{"formula": "amorphous Si2N2O", "case": "Cu_Si defect, avg. over sites", "xc": "HSE", "remark": "this method missed its lab check in oxides; a learned potential made the glass", "vertical level above valence band (charge 0 to -1) [eV]": 1.78, "vertical level below conduction band (charge 0 to -1) [eV]": 3.00, "vertical level above valence band (charge -1 to -2) [eV]": 2.86, "vertical level below conduction band (charge -1 to -2) [eV]": 1.82, "vertical level above valence band (charge -2 to -1) [eV]": 1.25, "vertical level below conduction band (charge -2 to -1) [eV]": 3.43}
{"formula": "amorphous ZrO2", "case": "P_O defect, avg. over sites", "xc": "HSE", "remark": "this method missed its lab check; a learned potential made the glass; only 2 of 6 sites gave a value", "vertical level above valence band (charge +1 to 0) [eV]": 5.13, "vertical level below conduction band (charge +1 to 0) [eV]": 0.17}
{"formula": "amorphous ZrSiO4", "case": "Cu_i defect, avg. over sites", "xc": "HSE", "remark": "this method missed its lab check; a learned potential made the glass", "vertical level above valence band (charge -1 to 0) [eV]": 2.21, "vertical level below conduction band (charge -1 to 0) [eV]": 3.36}
{"formula": "amorphous Zr2Al2O7", "case": "Co_i defect, avg. over sites", "xc": "HSE", "remark": "this method missed its lab check; a learned potential made the glass; only 1 of 6 sites gave a value", "vertical level above valence band (charge +1 to 0) [eV]": 5.37, "vertical level below conduction band (charge +1 to 0) [eV]": 0.17}
{"formula": "amorphous SiN1.333", "case": "S_Si defect, avg. over sites", "xc": "HSE", "remark": "this method missed its lab check in oxides; a learned potential made the glass; only 3 of 6 sites gave a value", "vertical level above valence band (charge +2 to +1) [eV]": 3.26, "vertical level below conduction band (charge +2 to +1) [eV]": 0.90}
{"formula": "amorphous HfSiO4", "case": "H_O defect, avg. over sites", "xc": "HSE", "remark": "this method missed its lab check; a learned potential made the glass; only 2 of 6 sites gave a value", "vertical level above valence band (charge +1 to 0) [eV]": 5.72, "vertical level below conduction band (charge +1 to 0) [eV]": 0.23}
{"formula": "amorphous InGaZnO4", "case": "Cu_i defect, avg. over sites", "xc": "HSE", "remark": "this method missed its lab check; a learned potential made the glass; only 1 of 6 sites gave a value", "vertical level above valence band (charge 0 to +1) [eV]": 2.32, "vertical level below conduction band (charge 0 to +1) [eV]": 0.47, "vertical level above valence band (charge -1 to 0) [eV]": 2.63, "vertical level below conduction band (charge -1 to 0) [eV]": 0.15}
{"formula": "amorphous LaAlO3", "case": "Cu_i defect, avg. over sites", "xc": "HSE", "remark": "this method missed its lab check; a learned potential made the glass; only 2 of 6 sites gave a value", "vertical level above valence band (charge +2 to +3) [eV]": -0.70, "vertical level below conduction band (charge +2 to +3) [eV]": 6.04}
{"formula": "amorphous Si4N2O5", "case": "In_Si defect, avg. over sites", "xc": "HSE", "remark": "this method missed its lab check in oxides; a learned potential made the glass; HSE06 spreads holes too much in silica; only 1 of 6 sites gave a value", "vertical level above valence band (charge -1 to 0) [eV]": 0.52, "vertical level below conduction band (charge -1 to 0) [eV]": 5.18}
{"formula": "amorphous Hf2Si2O5N2", "case": "F on O's site, mean over sites", "xc": "HSE", "remark": "this method missed its lab check in oxides; a learned potential made the glass; only 3 of 6 sites gave a value", "vertical level above valence band (charge 0 to +1) [eV]": 2.29, "vertical level below conduction band (charge 0 to +1) [eV]": 2.12, "vertical level above valence band (charge -1 to 0) [eV]": 0.71, "vertical level below conduction band (charge -1 to 0) [eV]": 3.66}
{"formula": "amorphous La2Hf2O7", "case": "B_Hf defect, avg. over sites", "xc": "HSE", "remark": "this method missed its lab check; a learned potential made the glass; only 3 of 6 sites gave a value", "vertical level above valence band (charge 0 to -1) [eV]": 2.56, "vertical level below conduction band (charge 0 to -1) [eV]": 2.83}
{"formula": "amorphous Ta2O5", "case": "C_i defect, avg. over sites", "xc": "HSE", "remark": "this method missed its lab check; a learned potential made the glass", "vertical level above valence band (charge -1 to 0) [eV]": 2.49, "vertical level below conduction band (charge -1 to 0) [eV]": 2.39, "vertical level above valence band (charge -1 to -2) [eV]": 4.81, "vertical level below conduction band (charge -1 to -2) [eV]": 0.10, "vertical level above valence band (charge -2 to -1) [eV]": 2.49, "vertical level below conduction band (charge -2 to -1) [eV]": 2.39}
{"formula": "amorphous Al2HfO5", "case": "Ba_Al defect, avg. over sites", "xc": "HSE", "remark": "this method missed its lab check; a learned potential made the glass; only 1 of 6 sites gave a value", "vertical level above valence band (charge -1 to 0) [eV]": -0.01, "vertical level below conduction band (charge -1 to 0) [eV]": 5.54}
{"formula": "amorphous AlN", "case": "Ti_i defect, avg. over sites", "xc": "HSE", "remark": "this method missed its lab check in oxides; a learned potential made the glass", "vertical level above valence band (charge 0 to +1) [eV]": 1.74, "vertical level below conduction band (charge 0 to +1) [eV]": 1.74}
{"formula": "amorphous Nb2O5", "case": "holes trapped by the film itself, avg. over sites", "xc": "HSE", "remark": "this method missed its lab check; a learned potential made the glass; only 2 of 6 sites gave a value", "vertical level above valence band (charge +1 to +2) [eV]": -0.37, "vertical level below conduction band (charge +1 to +2) [eV]": 4.65}
{"formula": "amorphous SnO2", "case": "interstitial Ag, mean over sites", "xc": "HSE", "remark": "this method missed its lab check; a learned potential made the glass; often inside a band", "vertical level above valence band (charge +2 to +3) [eV]": -0.52, "vertical level below conduction band (charge +2 to +3) [eV]": 2.83, "vertical level above valence band (charge +2 to +1) [eV]": 2.35, "vertical level below conduction band (charge +2 to +1) [eV]": -0.04}
{"formula": "amorphous SiO2", "case": "C_O defect, avg. over sites", "xc": "HSE", "remark": "this method missed its lab check; a learned potential made the glass; HSE06 spreads holes too much in silica", "vertical level above valence band (charge +2 to +1) [eV]": 3.09, "vertical level below conduction band (charge +2 to +1) [eV]": 4.40, "vertical level above valence band (charge +1 to 0) [eV]": 4.99, "vertical level below conduction band (charge +1 to 0) [eV]": 2.51, "vertical level above valence band (charge 0 to +1) [eV]": 0.16, "vertical level below conduction band (charge 0 to +1) [eV]": 7.34}
{"formula": "amorphous Al2MgO4", "case": "Ag_i defect, avg. over sites", "xc": "HSE", "remark": "this method missed its lab check; a learned potential made the glass", "vertical level above valence band (charge -1 to 0) [eV]": 2.56, "vertical level below conduction band (charge -1 to 0) [eV]": 2.62}